First-principles data

With LAK, we obtain for Ti2Pt2GeSi (P-4m2) a cell volume V of 105.3 Å³ and a number of formula units Z of 1. With r2SCAN, we obtain for La3Ga4Ge (I4/mcm) a unit cell volume (32 atoms) of 795.8 Å³. Calculations on HgCoO2 (R3m) with PBEsol (remark: not the ground state) yield a conventional cell volume (hexagonal axes, Z = 3) of 162.9 Å³ and a volume per atom of 13.57 Å³. Calculations on AlBPSb (P3m1) with PBEsol+D3 yield a unit cell volume of 77.14 Å³ and a number of atoms in the cell of 4. Calculations on MgSn2O4 (C2/m) with LDA yield a conventional cell volume (Z = 4) of 363.3 Å³. Calculations on lithium hydrogen fluoride (R-3m) with r2SCAN yield a cell volume (hexagonal axes) of 99.36 Å³, a number of atoms in the cell of 12 and a volume per atom of 8.280 Å³. With MEAM (force field), we obtain for fct CoPt a unit-cell volume (2 atoms) of 27.01 Å³. With r2SCAN, we obtain for Ca3Lu2CrFe4C10 (Amm2) a volume of the unit cell of 498.8 Å³ and a number of atoms in the cell of 40. With r2SCAN+rVV10, we obtain for CsMn2Zn2Sb3 (P63/mmc) a unit cell volume of 446.1 Å³, a number of atoms in the cell of 16 and a volume per atom of 27.88 Å³. Calculations on Pb2CdS2Se (P-3m1) with PBEsol yield a volume of the unit cell (6 atoms) of 146.5 Å³ and a volume per atom of 24.42 Å³. With PBE, we obtain for WC-type vanadium(III) nitride (P-6m2) a unit-cell volume (2 atoms) of 17.24 Å³ and a volume per atom of 8.622 Å³. Calculations on ScAsTe (P4/nmm) with r2SCANh yield a unit cell volume of 133.2 Å³ and a number of formula units Z of 2. Calculations on CsRbMgI4 (I4mm) with vdW-DF2 yield a unit cell volume of 658.0 Å³ and a number of formula units Z of 2. With r2SCAN, we obtain for Hf2Ge (I4/mcm) a unit cell volume of 229.1 Å³ and a number of atoms in the cell of 12. Calculations on Ag3NbS4 (P-43m) with PET-MAD-S 1.6 (machine-learned potential) yield a volume of the conventional unit cell of 225.7 Å³ and a number of formula units Z of 1. Calculations on ZnTiN2 (Pna21) with HSE06+D3 yield a volume of the unit cell of 186.2 Å³ and a number of formula units Z of 4. With PBEsol, we obtain for Pt3CoSiGe3 (Pm) a conventional cell volume (Z = 1) of 119.4 Å³ and a volume per atom of 14.92 Å³. With HSE06, we obtain for Gd2ZrO5 (C2/c) a unit cell volume (Z = 4) of 448.3 Å³. Calculations on ZrTi2N3 (I4/mmm) with MACE-MPA-0 (machine-learned potential) yield a cell volume V (12 atoms) of 127.9 Å³. Calculations on ZrTe4Cl4 (Cm) with r2SCAN+D4 yield a unit-cell volume (18 atoms) of 558.4 Å³. Calculations on HfZrTi2O8 (P422) with MACE-MPA-0 (machine-learned potential) yield a volume of the conventional unit cell of 129.1 Å³ and a number of formula units Z of 1. With PET-OMAD-S (machine-learned potential), we obtain for ZrTa2C3 (P21/m) a unit cell volume of 137.2 Å³ and a number of formula units Z of 2. Calculations on tetragonal InTe (I4/mcm) with r2SCAN+rVV10 yield a unit-cell volume (16 atoms) of 512.8 Å³ and a volume per atom of 32.05 Å³. With PET-OMat-S (machine-learned potential), we obtain for BaCaZnP2 (Cmc21) a cell volume V of 506.3 Å³, a number of formula units Z of 4 and a volume per atom of 25.32 Å³.